Calculated properties

InTi3 (I4/mmm, no. 139) / r2SCAN / net moment per formula unit 0.00 μB
CaI3Tl (Cmcm, no. 63) / r2SCAN+rVV10 / net moment per formula unit 0.00 μB
zinc selenide (P-3m1, no. 164) / r2SCAN+rVV10 / net moment per formula unit 0.00 μB
Al3AsP2 (Cmc21, no. 36) / r2SCAN / net moment per formula unit 0.00 μB
As5Mn5Sr4 (Amm2, no. 38) / PBE (remark: another spin order may be lower) / net moment per formula unit 14.57 μB
AuTiZr2 (Ama2, no. 40) / r2SCAN / net moment per formula unit 0.00 μB
C6H15Cl3CuN2O (Pna21, no. 33) / optB88-vdW+U (remark: another spin order may be lower) / net moment per formula unit 1.00 μB
A15 CoV3 / r2SCAN+rVV10 / net moment per formula unit 0.00 μB
Ba3O9Re2 (R-3m, no. 166) / PBE / net moment per formula unit 0.00 μB
AlY2Zn2 (Immm, no. 71) / PBE / net moment per formula unit 0.00 μB
MgN2Nb (P63/mmc, no. 194) / r2SCAN / net moment per formula unit 0.00 μB
Co2GeS4 (I-42m, no. 121) / TASK / net moment per formula unit 0.00 μB
Co4Pt3Ni3 (P3m1) / PBEsol (remark: another spin order may be lower) / net moment per formula unit 9.94 μB
Ag8B8HgO32Zn15 (I-4, no. 82) / r2SCANh / net moment per formula unit 0.00 μB
La2TiNbO3N3 (P21) / HSE06 / net moment per formula unit 0.00 μB
BInTi (P63/mmc, no. 194) / r2SCAN / net moment per formula unit 0.00 μB